B2O3 (space group Pbca), temperature: 300, bands: hse06, carriers: electrons, doping: 19 by strained cells' stresses (r²SCAN) => AMSET input longitudinal modulus 483 GPa
Ba2TaAs3 (space group Pnma), temperature: 300, carriers: electrons, doping: 19 by strained cells' stresses (r²SCAN+rVV10) => AMSET input longitudinal modulus 73 GPa
AlAuTi (space group F-43m), temperature: 300, bands: hse06, carriers: holes, doping: 19 by strained cells' stresses (r²SCAN) => AMSET input longitudinal modulus 213 GPa
Cu2HgS3SeSi (space group Cm) by strained cells' stresses (r²SCAN) => AMSET input longitudinal modulus 115 GPa